Calculations on Ho<sub>5</sub>Ir<sub>3</sub> in P4/ncc with r²SCAN yield a partial DOS of Ho 5d states at E<sub>F</sub> per eV and Ho atom of 0.63 and a partial DOS of Ir 5d states at E<sub>F</sub> per eV and Ir atom of 0.18.